DFT results

We ran r²SCAN on tetragonal HfIr4Sn6 (I-42m, No. 121) and found that its unit cell volume is 462.9 Å³ and its number of atoms in the cell is 22.

We ran r²SCAN on double perovskite Ca2CrOsO6 and found that its unit cell volume is 222.4 Å³ and its number of atoms in the cell is 20.

When In2Ga3AlSb6 (Cm) is calculated with MACE-MPA-0+D3(BJ) (machine-learned potential), the unit cell volume (Z = 2) is 732.9 Å³ and the volume per atom is 30.54 Å³.

When BaCoTe2O8 (C2/m) is calculated with r²SCAN, the unit cell volume (24 atoms) is 389.5 Å³ and the volume per atom is 16.23 Å³.

We ran r2SCAN+U on cubic Ba2CoTeO6 (Fm-3m, No. 225) and found that its unit cell volume is 542.4 Å³ and its number of atoms in the cell is 40.

We ran optPBE-vdW on rhombohedral SiBiSe3 (R-3, No. 148) and found that its unit cell volume (hexagonal axes, 30 atoms) is 865.3 Å³.

When wurtzite SiGe is calculated with GFN1-xTB (tight binding), the unit cell volume is 92.63 Å³ and the number of atoms in the cell is 4.

When trigonal Mg6Pt2Ag (P-3m1, No. 164) is calculated with PET-MAD-S 1.6 (machine-learned potential), the unit cell volume is 158.1 Å³, the number of atoms in the cell is 9 and the volume per atom is 17.57 Å³.

When monoclinic AlScO3 (C2/m, No. 12) is calculated with GGA-PBEsol, the unit cell volume is 224.3 Å³ and the number of formula units Z is 4.

We ran GGA-PBEsol on orthorhombic Pt5Cd (Cmmm, No. 65) and found that its unit cell volume is 185.8 Å³ and its number of formula units Z is 2.

We ran r²SCAN on Ti9C2O4 (P-3c1) and found that its unit cell volume (Z = 2) is 340.5 Å³.

We ran GGA-PBEsol on Li2OsRuF12 (C2) and found that its unit cell volume is 380.2 Å³ and its number of formula units Z is 2.